Calculated properties

Task: estimate the GGA-PBE result for antifluorite K2O (space group Fm-3m).
Answer: conventional cell volume (12 atoms) 272.8 Å³

Q: What does r²SCAN give for LaZn2In2 (space group I4/mmm, No. 139)?
A: The cell volume V (10 atoms) is 225.4 Å³ and the volume per atom is 22.54 Å³.

Task: estimate the LDA result for HfTeSe (space group C2/m).
Answer: unit-cell volume (Z = 4) 309.9 Å³ and volume per atom 25.83 Å³

Q: What does r²SCAN give for U2RuSi3 (space group P6/mmm, No. 191)?
A: The volume of the conventional unit cell (Z = 2) is 228.5 Å³.

Q: What does SevenNet-0 (machine-learned potential) give for Li2TaNbO6 (space group C2)?
A: The volume of the unit cell is 249.3 Å³ and the number of formula units Z is 2.

Task: estimate the GGA-PBEsol result for AuGa2 (space group Fm-3m).
Answer: unit cell volume 225.4 Å³ and number of formula units Z 4

Task: estimate the SevenNet-l3i5 (machine-learned potential) result for CoSi (cobalt monosilicide) (space group Pnma, No. 62).
Answer: unit cell volume 92.82 Å³ and number of atoms in the cell 8

Q: What does PET-OMat-S+D3(BJ) (machine-learned potential) give for MgTi2P2O10 (space group P2_1/c, No. 14)?
A: The unit-cell volume (30 atoms) is 349.6 Å³.

Task: estimate the MACE-MPA-0 (machine-learned potential) result for Hf3Nb2Se10 (space group I4/mmm, No. 139).
Answer: conventional cell volume (Z = 2) 684.9 Å³ and volume per atom 22.83 Å³

Q: What does r2SCAN+rVV10 give for PtSi3P2 (space group P1, No. 1)?
A: The unit cell volume (12 atoms) is 204.5 Å³.

Task: estimate the BEEF-vdW result for Sr2BiSbO6 (space group R-3).
Answer: unit-cell volume (hexagonal axes, 30 atoms) 462.9 Å³

Task: estimate the r²SCAN result for ZrTiN (space group Pmmn, No. 59).
Answer: unit cell volume 86.70 Å³ and number of atoms in the cell 6

Task: estimate the r²SCAN result for Cd2Be4Se3Te3 (space group P3m1, No. 156).
Answer: cell volume V 284.1 Å³ and number of formula units Z 1

Q: What does PET-OMat-S (machine-learned potential) give for B5P2AsSb2 (space group C2, No. 5)?
A: The volume of the conventional unit cell (Z = 2) is 290.9 Å³.

Task: estimate the r²SCAN result for Y2Ti4O11 (space group R-3c, No. 167).
Answer: cell volume V (hexagonal axes, 102 atoms) 1109 Å³

Task: estimate the PET-OMAD-S (machine-learned potential) result for BeMg3S2Se2 (space group R3m, No. 160).
Answer: unit cell volume (hexagonal axes, 24 atoms) 527.4 Å³

Q: What does r2SCAN+D3(BJ) give for TiTa6Nb2 (space group P-3m1, No. 164)?
A: The volume of the conventional unit cell is 158.7 Å³, the number of formula units Z is 1 and the volume per atom is 17.63 Å³.

Q: What does r²SCAN give for AgY (space group Pm-3m)?
A: The unit cell volume is 47.74 Å³, the number of formula units Z is 1 and the volume per atom is 23.87 Å³.

Q: What does r²SCAN give for La2NiPdGe4 (space group Amm2, No. 38)?
A: The conventional cell volume is 323.8 Å³, the number of formula units Z is 2 and the volume per atom is 20.24 Å³.

Task: estimate the r²SCAN result for Sr2Au3Si (space group R-3m).
Answer: volume of the conventional unit cell (hexagonal axes, 18 atoms) 396.0 Å³

Task: estimate the PET-OMAD-S (machine-learned potential) result for Cu3CTe (space group Pmmm, No. 47).
Answer: unit cell volume 74.16 Å³ and number of formula units Z 1

Q: What does HSEsol give for KLiCd3S4 (space group R3m, No. 160)?
A: The unit cell volume (hexagonal axes, 27 atoms) is 634.2 Å³.

Task: estimate the r2SCAN+rVV10 result for AuS (gold monosulfide) (space group C2/m, No. 12).
Answer: conventional cell volume (16 atoms) 338.6 Å³

Q: What does r²SCAN give for delafossite silver aluminate (space group R-3m, No. 166)?
A: The unit cell volume (hexagonal axes) is 132.0 Å³ and the number of formula units Z is 3.